Crystal & Space group & Functional & Lowest zone-center optical phonon frequency (negative if imaginary) [cm⁻¹] & Directionally averaged linear coefficient of thermal expansion (CTE) at room temperature [ppm/°C] & Thermodynamic Grüneisen parameter γth at room temperature & Cp(300 K) [J/(mol K)] & Entropy S at T = 298.15 K [J/(mol K)] \\
\hline
tetragonal calcium nickel silicide (CaNi2Si2) & I4/mmm & DFT-PBEsol & 141.9 & 11.78 & 1.617 & 114.95 & 131.10 \\